At the DFT-HSE06 level, the (100) facet of Al3CaLaO7 (Cmm2, orthorhombic) (terminated by half a layer of O over La2Al2O4, from the bulk band edges) shows a surface ionization potential (IP) of 7.24 eV. At the DFT-r2SCAN level, the (001) facet of VOCl (vanadium(III) oxide chloride) (Pmmn, orthorhombic) shows a surface ionization potential (IP) of 6.14 eV. According to r2SCAN+U, the (001) surface of CsBa2Cr2F11 (I4/mmm) (ending in CsF over Cr, from the bulk band edges) has a surface ionization potential (IP) of 5.74 eV. According to DFT-HSE06, the (010) facet of Al4BaS7 (Pmn21, orthorhombic) (terminated by Ba (out of BaS3) over 3 S (out of BaS3) and 2 Al, from the bulk band edges) has a surface ionization potential (IP) of 4.90 eV. At the r2SCAN+rVV10 level, the (112) facet of Cl2Tl (I41/a, tetragonal) (terminated by Cl over 2 Cl, from the bulk band edges) shows a surface ionization potential (IP) of 7.45 eV. According to HSE12s, a two-dimensional (2D) nanosheet of I6Pb5S2 (C2/m, monoclinic) (3 layers) has a surface ionization potential (IP) of 6.35 eV. According to DFT-HSE06, the (01-12) facet of Bi2CaO6Pd (R3, rhombohedral) (terminated by 2 O over Ca, from the bulk band edges) has a surface ionization potential (IP) of 4.64 eV. At the DFT-r2SCAN level, the (110) facet of Ag2GaInS4 (I-4, tetragonal) (terminated by AgGaS2 over S, from the bulk band edges) shows a surface ionization potential (IP) of 6.05 eV. According to r2SCAN+U, the (100) facet of melilite-type Ba2FeGe2O7 (terminated by Ba over O and GeO, from the bulk band edges) has a surface ionization potential (IP) of 1.85 eV. At the r2SCAN+rVV10 level, the (31-3) facet of AsCrS4 (C2/m, monoclinic) (terminated by S (out of AsCrS4) over CrAsS3 (out of AsCrS4) and AsCrS4, from the bulk band edges) shows a surface ionization potential (IP) of 5.76 eV. According to DFT-HSE06, the (100) facet of C2CaO6Sr (Pmc21, orthorhombic) (terminated by O over SrCO, from the bulk band edges) has a surface ionization potential (IP) of 8.08 eV. At the DFT-r2SCAN level, the (0001) facet of Ca4Ge3Th (P-31m, trigonal) shows a surface ionization potential (IP) of 2.50 eV. At the N12-SX level, the (010) surface of Si (P21/m) (7.7 Å film, hydrogen-capped) shows a surface ionization potential (IP) of 5.48 eV. At the DFT (LDA) level, the (010) facet of PbSSnTe (P21/m, monoclinic) (6.5 Å film) shows a surface ionization potential (IP) of 4.82 eV. According to r2SCAN+U+rVV10, the (11-20) facet of CsNiCl3 (cesium nickel trichloride) (P63/mmc, hexagonal) (terminated by half a layer of CsNiCl over Cl, from the bulk band edges) has a surface ionization potential (IP) of 6.17 eV. At the HISS level, the (101) surface of Ag2HgBr4 (I-42m) (5.4 Å film) shows a surface ionization potential (IP) of 7.73 eV.